{"formula": "Ti3WGe4Sb2Te2", "sg": "P4mm", "xc": "DFT-r2SCAN", "magnetic moment [μB/formula unit]": 0.00}
{"formula": "HfSiO4", "sg": "Cmmm", "xc": "DFT-r2SCAN", "magnetic moment [μB/formula unit]": 0.00}
{"formula": "AgPtSbS3", "sg": "P212121", "xc": "r²SCAN+rVV10", "magnetic moment [μB/formula unit]": 0.00}
{"formula": "CeK2CsCl6", "sg": "R3", "xc": "DFT-HSE06", "remark": "another spin order may be lower", "magnetic moment [μB/formula unit]": 1.0}
{"formula": "ZnBa4O", "sg": "P4/nmm", "xc": "DFT-r2SCAN", "remark": "the magnetic order is undecided", "magnetic moment [μB/formula unit]": 0.2}
{"formula": "AlN", "xc": "HSEsol", "magnetic moment [μB/formula unit]": 0.00}
{"formula": "CsCl-type CoSi", "sg": "Pm-3m", "xc": "DFT-PBE", "magnetic moment [μB/formula unit]": 0.70}
{"formula": "CaGeB2O6", "sg": "R-3", "xc": "DFT-HSE06", "magnetic moment [μB/formula unit]": 0.00}
{"formula": "VMgF4", "sg": "Cmmm", "xc": "r²SCAN+U", "magnetic moment [μB/formula unit]": 0.00}
{"formula": "LiAl(CN2)2", "sg": "C2/m", "xc": "DFT (LDA)", "magnetic moment [μB/formula unit]": 0.00}
{"formula": "NiScGe", "sg": "Pnma", "xc": "DFT-r2SCAN", "magnetic moment [μB/formula unit]": 0.00}
{"formula": "ErCsO2", "sg": "I-42d", "xc": "DFT-r2SCAN", "remark": "4f moments left out", "magnetic moment [μB/formula unit]": 0.00}
{"formula": "antifluorite Mg2C", "xc": "DFT-r2SCAN", "magnetic moment [μB/formula unit]": 0.00}
{"formula": "SnCuNaSe2", "sg": "P4/nmm", "xc": "HSEsol", "magnetic moment [μB/formula unit]": 0.00}
{"formula": "TiCaSeO6", "sg": "P-31m", "xc": "vdW-DF-cx+U", "remark": "another spin order may be lower", "magnetic moment [μB/formula unit]": 0.58}
{"formula": "Na3BiZn2O6", "sg": "C2/m", "xc": "DFT-HSE06", "magnetic moment [μB/formula unit]": 0.00}